Q: What does r²SCAN give for Zr₄C₃Bi (P6₃/mmc, No. 194)?
A: The unit cell volume is 253.6 Å³, the number of formula units Z is 2 and the volume per atom is 15.85 Å³.

Task: estimate the GAM result for Mg3AsCl3 (Pm).
Answer: unit-cell volume (Z = 1) 209.2 Å³

Task: estimate the GFN1-xTB (tight binding) result for SnSi4C5 (R3m).
Answer: cell volume V (hexagonal axes) 349.7 Å³, number of formula units Z 3 and volume per atom 11.66 Å³

Q: What does r2SCANh give for Ca₁₆AuTi₁₅O₄₈ (P1, No. 1)?
A: The unit cell volume is 902.4 Å³ and the number of atoms in the cell is 80.

Task: estimate the r²SCAN result for rhombohedral cesium germanium iodide.
Answer: unit cell volume (hexagonal axes) 668.4 Å³, number of atoms in the cell 15 and volume per atom 44.56 Å³

Q: What does r²SCAN give for MgGdCsS₃ (Cmcm, No. 63)?
A: The volume of the conventional unit cell is 700.3 Å³, the number of formula units Z is 4 and the volume per atom is 29.18 Å³.

Q: What does PBE give for WGeSi (I4mm)?
A: The cell volume V is 87.34 Å³ and the number of formula units Z is 2.

Task: estimate the r²SCAN result for CuCr2Se4 (Fd-3m).
Answer: unit cell volume 1117 Å³ and number of atoms in the cell 56

Q: What does LDA give for PdPtHf₄ (P4/mmm, No. 123)?
A: The cell volume V (Z = 1) is 109.8 Å³.

Task: estimate the PBEsol result for NbMnO₄ (Cmmm, No. 65) (remark: not the ground state).
Answer: cell volume V (Z = 2) 133.2 Å³ and volume per atom 11.10 Å³

Q: What does r2SCAN+D4 give for chalcopyrite manganese germanium diphosphide?
A: The unit cell volume (Z = 4) is 325.1 Å³.

Q: What does r²SCAN give for IrCoMnSi (P4/nmm, No. 129)?
A: The volume of the conventional unit cell is 97.52 Å³, the number of formula units Z is 2 and the volume per atom is 12.19 Å³.

Task: estimate the PET-OMat-S (machine-learned potential) result for AgCu₄Y (F4̄3m, No. 216).
Answer: unit cell volume 364.0 Å³ and number of formula units Z 4

Q: What does PBE give for Ta5W3 (Im-3m)?
A: The conventional cell volume (16 atoms) is 277.6 Å³ and the volume per atom is 17.35 Å³.

Task: estimate the r²SCAN result for AlSc₃Si₂ (Immm, No. 71).
Answer: unit cell volume (12 atoms) 225.2 Å³

Q: What does PBE+U give for MnSrC₂O₆ (R3̄m, No. 166)?
A: The volume of the conventional unit cell (hexagonal axes, Z = 3) is 381.3 Å³.

Task: estimate the r2SCAN+D4 result for Ga₂NP (P6̄m2, No. 187).
Answer: unit cell volume 70.11 Å³ and number of formula units Z 1

Task: estimate the r2SCAN+rVV10 result for Th2CTe2 (R-3m).
Answer: unit cell volume (hexagonal axes, 15 atoms) 436.1 Å³ and volume per atom 29.07 Å³

Q: What does r²SCAN give for Al₅Ni₃La₂ (Cmc2₁, No. 36)?
A: The volume of the conventional unit cell is 714.4 Å³, the number of formula units Z is 4 and the volume per atom is 17.86 Å³.

Task: estimate the vdW-DF2 result for BaAgCu (P-6m2).
Answer: cell volume (Z = 1) 91.05 Å³ and volume per atom 30.35 Å³

Q: What does r2SCAN+rVV10 give for Au₂Pd₂Ni (I4/mmm, No. 139)?
A: The cell volume V (10 atoms) is 149.4 Å³ and the volume per atom is 14.94 Å³.

Task: estimate the revTPSS result for B2 ScIr (Pm-3m).
Answer: volume of the conventional unit cell (2 atoms) 32.64 Å³ and volume per atom 16.32 Å³

Task: estimate the HISS result for TaAs (I41md).
Answer: unit cell volume (8 atoms) 136.0 Å³

Q: What does PBEsol give for SnHg₄S₅ (R3̄m, No. 166)?
A: The unit cell volume (hexagonal axes, 30 atoms) is 628.0 Å³ and the volume per atom is 20.93 Å³.